Crystal, Space group, Functional, Theoretical energy gap [eV]
Sc₂NiCu, P4/mmm, r²SCAN, 0.00